- Sc11Nb3O24 (P1), Nb on Sc's site, site 1a at 0.18 0.36 0.88: r2SCAN with HSE06 band edges (remark: further charges may be stable) zero phonon line (hole capture at charge +1) 3.70 eV, relaxation energy (hole capture at charge +1) 0.75 eV, mean phonon energy (hole capture at charge +1) 74 meV, lower bound on the Huang Rhys factor (hole capture at charge +1) 10.1, emission peak if radiative (hole capture at charge +1) 2.95 eV
- In2Te2Se (Cc, no. 9), N_Se center: r2SCAN+rVV10 with HSE06 band edges zero phonon line (electron capture at charge 0) 1.04 eV, relaxation energy (electron capture at charge 0) 0.42 eV, emission peak if radiative (electron capture at charge 0) 0.62 eV, emission width at 300 K (electron capture at charge 0) 0.37 eV